First-principles data

Task: estimate the r²SCAN result for Sn₃BaO₄ (P6̄2c) (calculated at 600 K).
Answer: median speed (heat carriers along the worst direction) 1.3 km/s and median lifetime (heat carriers along the worst direction) 16 ps

Q: What does r²SCAN give for Nb5RhIr4 (P4/mmm)?
A: The colour CIELAB (L*) is 80, the colour CIELAB (a*) is -2, the colour CIELAB (b*) is -4 and the colour CIELAB (C*) is 4.

Task: estimate the r²SCAN result for NaTaB₂O₆ (R3̄).
Answer: nearest neighbours (B–O) 1.37 Å, nearest neighbours (Ta–O) 1.98 Å and nearest neighbours (Na–O) 2.48 Å

Task: estimate the LC-ωPBE result for ordered In₀.₅Ga₀.₂₅Al₀.₂₅P₀.₇₅Sb₀.₂₅ (Cm) (+2% (001) biaxial strain).
Answer: lowest optical phonon at the zone centre (negative if imaginary) 73.38 cm⁻¹

Q: What does r²SCAN give for LaAg4Al2 (I4/mmm)?
A: The field gradient Vzz (La) is -3.07 ×10²¹ V/m², the field gradient's asymmetry (La) is 0.00, the quadrupole coupling size (La) is 15.3 MHz, the highest NQR line (La) is 3.28 MHz, the field gradient Vzz (Ag) is 3.96 ×10²¹ V/m² and the field gradient's asymmetry (Ag) is 0.20.

Task: estimate the r2SCAN+rVV10 result for Mn2CrTiTe6 (R3).
Answer: quadrupole coupling size (Ti) 9.69 MHz and highest NQR line (Ti) 2.08 MHz

Q: What does r²SCAN give for RuSnRhO₆ (P4₂nm)?
A: The nearest neighbours (Ru–O) is 1.95 Å, the nearest neighbours (Rh–O) is 1.97 Å and the nearest neighbours (Sn–O) is 2.04 Å.

Task: estimate the r2SCAN+rVV10 result for a (101)-oriented surface of C₁₁H₁₈CdO₁₀ (P1̄) (terminated by H (out of CdC₁₁H₅O₅) over half a layer of H, O, 2 H, 2 H, half a layer of H, 2 O, CdC₁₁H₄O₅ (out of CdC₁₁H₅O₅) and 3 H).
Answer: tensile surface stress averaged over directions 0.1 N/m

Task: estimate the GGA-PBEsol result for ordered Sn₁.₅Si₁.₅Pb₂ (Imm2).
Answer: density of states within about 0.2 eV of the Fermi level 0.216 states/eV per atom

Q: What does r2SCAN + spin-orbit coupling give for Ru₂Mn (C2/m)?
A: The magnetic anisotropy constant is 1.52 MJ/m³ and the magnetic anisotropy energy is 0.38 meV per magnetic atom.

Task: estimate the r²SCAN result for GaIn₂Ca₄ (R3̄m).
Answer: resistivity times mean free path along worst axis 42.0 ×10⁻¹⁶ Ω m²

Task: estimate the r2SCAN+rVV10 result for YPaS4 (C2/m) (at 600 K).
Answer: median speed (heat carriers along the best direction) 2.5 km/s and median lifetime (heat carriers along the best direction) 6.8 ps

Task: estimate the GGA-PBEsol result for ordered Cu₂Sn₀.₅Ge₀.₅S₃ (Cm).
Answer: lowest optical phonon at the zone centre (negative if imaginary) 59.30 cm⁻¹

Task: estimate the HSE06 + spin-orbit coupling result for CB electrons in monoclinic potassium hexachlorostannate.
Answer: Seebeck coefficient at 900 K (doping 1e+18 per cm³) -584 μV/K, Seebeck coefficient at 900 K (doping 1e+19 per cm³) -387 μV/K, Seebeck coefficient at 900 K (doping 1e+20 per cm³) -199 μV/K and Seebeck coefficient at 900 K (doping 1e+21 per cm³) -52 μV/K

Q: What does GGA-PBEsol give for CdIr₇ (Fm3̄m)?
A: The volume is 14.5 Å³ per atom.

Q: What does r²SCAN give for Pt₃PdZr₄ (Pm)?
A: The bulk modulus is 169 GPa.